DFT (PBEsol) run on Al3B2N5 (R3m) finished: unit-cell volume (hexagonal axes) = 259.8 Å³, number of atoms in the cell = 30
SevenNet-l3i5 (machine-learned potential) run on ZrNbF6 (Fm-3m) finished: unit-cell volume = 610.0 Å³, number of atoms in the cell = 32
DFT (PBEsol) run on Hg2S3SeZn2 (P3m1) finished: unit-cell volume = 184.5 Å³, number of atoms in the cell = 8
DFT (r2SCAN) run on NaRhTe2 (P-3m1) finished: unit cell volume (Z = 1) = 100.5 Å³
DFT (PBEsol) run on As3GaIn5Sb3 (Cm) finished: cell volume V (Z = 2) = 728.6 Å³
DFT (r2SCAN) run on Be2ZnCdSe4 (Pm) finished: cell volume = 168.4 Å³, number of formula units Z = 1
hybrid DFT (HSE06) run on Nb5Pb (Cmmm) finished: unit cell volume (Z = 2) = 223.7 Å³, volume per atom = 18.64 Å³
r2SCAN+rVV10 run on Mn3S5Zr (Cm) finished: cell volume = 369.7 Å³, number of atoms in the cell = 18